Task: estimate the DFT (LDA) result for PtNi4Al5 [P4/mmm].
Answer: unit cell volume (Z = 1) 119.6 Å³